| Formula | Symmetry | Theory | Result |
|---|---|---|---|
| CaMg₆Zn₂ | No. 123 | r²SCAN | volume of the unit cell 202.3 Å³; number of atoms in the cell 9; volume per atom 22.48 Å³ |
| LaNi₃Cu | No. 74 | r²SCAN | volume of the unit cell (20 atoms) 321.4 Å³ |
| Li3Ti4O9 | Amm2 | r²SCAN | volume of the unit cell 326.7 Å³; number of formula units Z 2 |
| TaNbB₄ | No. 191 | r²SCAN | volume of the unit cell 55.08 Å³; number of formula units Z 1; volume per atom 9.180 Å³ |
| LiMgH₃ | No. 155 | r²SCAN | volume of the unit cell (hexagonal axes) 285.0 Å³; number of atoms in the cell 30 |
| K₃EuGe₂O₇ | No. 194 | r²SCAN | volume of the unit cell 462.0 Å³; number of formula units Z 2 |
| Ag₃AsSe₄ | No. 121 | vdW-DF-C09 | volume of the unit cell 424.6 Å³; number of formula units Z 2 |
| W₃NbS₇Se | No. 156 | GFN1-xTB (tight binding) | volume of the unit cell (12 atoms) 205.5 Å³ |
| Ag₂BiGaTe₄ | No. 82 | HSE | volume of the unit cell 554.6 Å³; number of formula units Z 2 |
| Cu4InP10 | R3m | r²SCAN | volume of the unit cell (hexagonal axes) 815.4 Å³; number of formula units Z 3 |
| L12 Ni₃Fe | No. 221 | GGA-PBE | volume of the unit cell (4 atoms) 44.55 Å³ |
| Zn5Te4Se | P3m1 | r2SCAN+rVV10 | volume of the unit cell 539.6 Å³; number of atoms in the cell 20; volume per atom 26.98 Å³ |
| NiRu | No. 123 | GGA-PBE | volume of the unit cell (2 atoms) 24.78 Å³ |
| CdTa2O6 | Pmn21 | r2SCANh | volume of the unit cell 227.9 Å³; number of atoms in the cell 18; volume per atom 12.66 Å³ |
| Na₂LiN₃O₆ | No. 44 | SevenNet-l3i5 (machine-learned potential) | volume of the unit cell (24 atoms) 306.6 Å³ |
| Mg₂Cd₂S₃Te | No. 156 | HSE | volume of the unit cell 211.0 Å³; number of formula units Z 1; volume per atom 26.37 Å³ |